DFT results

When a HgZnTe (6.25% Hg)/ZnCdSe (37.5% Zn) heterostructure, strained to InP (001) is calculated with HSE06 + spin-orbit coupling, the ΔE_c (Zn0.375Cd0.625Se relative to Hg0.0625Zn0.9375Te) is -1.20 eV, the ΔE_v (Hg0.0625Zn0.9375Te relative to Zn0.375Cd0.625Se) is 1.00 eV, the calculated E_g(Hg0.0625Zn0.9375Te) is 1.81 eV and the calculated E_g(Zn0.375Cd0.625Se) is 1.62 eV.